First-principles data

Compound	Symmetry	System	Theory	Result
Ca3 Cu4 Sr1	P3m1	ε = +2% along [1-100], all other strain components zero	r2SCAN	average nearest-neighbor distance 2.752 Å; minimum first-shell distance around Sr 3.184 Å; longest center-to-vertex distance in the Sr coordination polyhedron 3.222 Å
Hg3 S3 Se1 Zn1	P3m1	cell parameters taken from Cd3ZnS3Se	r2SCAN	average nearest-neighbor distance 2.475 Å; average distance from the Hg site to its 4 nearest neighbors 2.566 Å
Na1 Rb1 Se2 Zn1	C2/c	cell parameters taken from RbNaZnS2	HSE06	average nearest-neighbor distance 2.647 Å; average distance from the Se site to its 2 nearest neighbors 2.449 Å
Mn3Ge	Pm-3m	+4.5% shear strain between [001] and [110]	PBEsol	average nearest-neighbor distance 2.500 Å; minimum first-shell distance around Ge 2.500 Å; longest center-to-vertex distance in the Ge coordination polyhedron 2.581 Å
As1 Br1 Te1	P3m1	cell parameters taken from TeAsI	HSE06+D3	average nearest-neighbor distance 2.817 Å; average distance from the Br site to its 3 nearest neighbors 2.880 Å
Cu1 La1 O3	Ama2	(010) facet, film thickness 19.0 Å	HSE06	average nearest-neighbor distance 1.940 Å; film thickness t from the outermost nuclear positions 16.89 Å; minimum atomic pair distance r_min 1.790 Å
Ru2 Si1 Ta1	P4/mmm	cell parameters taken from WRu2Si	r2SCAN	average nearest-neighbor distance 2.547 Å; average distance from the Ta site to its 12 nearest neighbors 2.792 Å
Al5 Cr4 Fe1	P4/mmm	cell parameters taken from Ti4FeAl5	PBEsol	average nearest-neighbor distance 2.727 Å; average distance from the Cr site to its 12 nearest neighbors 2.778 Å
Mo3 Te4	R-3	ε = +2% along [0001], all other strain components zero	r2SCAN	average nearest-neighbor distance 2.718 Å; minimum first-shell distance around Te 2.739 Å; longest center-to-vertex distance in the Te coordination polyhedron 2.917 Å
Mg1 O4 Sr1	C2	(100)-plane biaxial strain: +1.5%, cell clamped out of plane	HSE06	average nearest-neighbor distance 1.755 Å; minimum first-shell distance around O 1.479 Å; longest center-to-vertex distance in the O coordination polyhedron 1.479 Å
Ga1 In1 La1 Y1	P4mm	(110) facet, film thickness 5.2 Å	r2SCAN	average nearest-neighbor distance 3.148 Å; film thickness t from the outermost nuclear positions 3.354 Å; minimum atomic pair distance r_min 3.059 Å
Hg3 Mg1 S4	P3m1	+6.75% [1-100]/[0001] shear strain	HSE06	average nearest-neighbor distance 2.522 Å; minimum first-shell distance around Mg 2.466 Å; longest center-to-vertex distance in the Mg coordination polyhedron 2.499 Å
Au1 Ca1 N1 Sr1	Cmcm	(110) facet, film thickness 10.8 Å	r2SCAN	average nearest-neighbor distance 2.506 Å; film thickness t from the outermost nuclear positions 9.686 Å; minimum atomic pair distance r_min 2.263 Å
Nb1 Ni8	I4/mmm	(100) facet, film thickness 15.0 Å	PBEsol	average nearest-neighbor distance 2.440 Å; film thickness t from the outermost nuclear positions 13.63 Å; minimum atomic pair distance r_min 2.352 Å
As1 Au1 Ca1	P6_3mc	cell parameters taken from CaAuSb	PBEsol	average nearest-neighbor distance 2.864 Å; average distance from the As site to its 3 nearest neighbors 2.707 Å
rock-salt lead selenide	Fm-3m	+4.5% [110]/[001] shear strain	HSE06	average nearest-neighbor distance 3.086 Å; minimum first-shell distance around Se 3.086 Å; longest center-to-vertex distance in the Se coordination polyhedron 3.086 Å
α-PbO2-type magnesium fluoride	-	(010) facet, film thickness 5.6 Å	HSE06	average nearest-neighbor distance 1.903 Å; film thickness t from the outermost nuclear positions 4.335 Å; minimum atomic pair distance r_min 1.889 Å
Al1 Ga1 Se4 Zn1	I-4	cell parameters taken from ZnGaAlS4	r2SCAN	average nearest-neighbor distance 2.347 Å; average distance from the Se site to its 3 nearest neighbors 2.361 Å
F6 Nb1 Zr1	Fm-3m	cell parameters taken from TiNbF6	r2SCAN	average nearest-neighbor distance 2.010 Å; average distance from the Zr site to its 6 nearest neighbors 2.009 Å
Cu1 Ir1 O4	I4_1md	(110) facet, film thickness 6.6 Å	r2SCAN	average nearest-neighbor distance 1.828 Å; film thickness t from the outermost nuclear positions 7.126 Å; minimum atomic pair distance r_min 1.734 Å
Au2 Cl1 F3	C2	+1.8% [001]/[010] shear strain	r2SCAN+D3(BJ)	average nearest-neighbor distance 2.105 Å; minimum first-shell distance around F 2.018 Å; longest center-to-vertex distance in the F coordination polyhedron 2.209 Å
Hg1 In1 Sb1 Se1	R3m	cell parameters taken from HgInAsSe	r2SCAN	average nearest-neighbor distance 2.613 Å; average distance from the Sb site to its 4 nearest neighbors 2.684 Å
TlCdCrBr6	P312	on the lattice of TlCdCrCl6	PBEsol	average nearest-neighbor distance 2.545 Å; average distance from the Br site to its 2 nearest neighbors 2.568 Å
Na5InF8	C2/m	on the lattice of Ag5InF8	HSE06	average nearest-neighbor distance 2.185 Å; average distance from the Na site to its 6 nearest neighbors 2.548 Å
Ag2 Cu4 In2 Ni1	C2/m	cell parameters taken from AuCu4Ag2In2	r2SCAN	average nearest-neighbor distance 2.647 Å; average distance from the Ni site to its 12 nearest neighbors 2.777 Å
copper(II) sulfide	P2_1/c	cell parameters taken from AuS	r2SCAN	average nearest-neighbor distance 2.211 Å; average first-shell bond length around the Cu site 2.303 Å
Ga1 In5 P3 Sb3	Pmm2	cell parameters taken from In5GaAs3Sb3	r2SCAN	average nearest-neighbor distance 2.677 Å; average distance from the P site to its 4 nearest neighbors 2.627 Å
Ca1 La2 Te3	P-3m1	(10-10) facet, film thickness 3.9 Å	r2SCAN	average nearest-neighbor distance 3.037 Å; film thickness t from the outermost nuclear positions 3.551 Å; minimum atomic pair distance r_min 2.973 Å
Ag2 Cr1 O2	P-3m1	(10-10) facet, film thickness 7.6 Å	r2SCAN	average nearest-neighbor distance 2.042 Å; film thickness t from the outermost nuclear positions 6.760 Å; minimum atomic pair distance r_min 1.882 Å
rubidium iodate	Pmn2_1	cell parameters taken from CsIO3	PBEsol	average nearest-neighbor distance 2.080 Å; average distance from the Rb site to its 12 nearest neighbors 3.287 Å
Pb2AlNbO6	Fm-3m	+1.2% shear strain between [001] and [110]	r2SCAN	average nearest-neighbor distance 2.101 Å; minimum first-shell distance around Pb 2.758 Å; longest center-to-vertex distance in the Pb coordination polyhedron 2.792 Å
Ga2 Pd1 Ru1	P4/mmm	(110) facet, film thickness 10.8 Å	r2SCAN	average nearest-neighbor distance 2.559 Å; film thickness t from the outermost nuclear positions 8.838 Å; minimum atomic pair distance r_min 2.508 Å